DFT results

When CsRhS2O8 in P-3, #147 is calculated with DFT-r2SCAN, the principal component of the electric field gradient at the cesium site is 3.86 ×10²¹ V/m², the cesium electric field gradient (EFG) asymmetry parameter is 0.00, the magnitude of e²qQ/h at the Cs site is 0.320 MHz, the highest zero-field quadrupole resonance frequency of the Cs nuclei is 0.069 MHz, the principal component of the electric field gradient at the rhodium site is -2.03 ×10²¹ V/m² and the rhodium electric field gradient (EFG) asymmetry parameter is 0.00.
We ran r²SCAN+rVV10 on KTaI3Cl3 in R3m and found that its principal component of the electric field gradient at the chlorine site is 8.34 ×10²¹ V/m², its chlorine electric field gradient (EFG) asymmetry parameter is 0.36, its magnitude of e²qQ/h at the Cl site is 16.5 MHz and its highest zero-field quadrupole resonance frequency of the Cl nuclei is 8.41 MHz.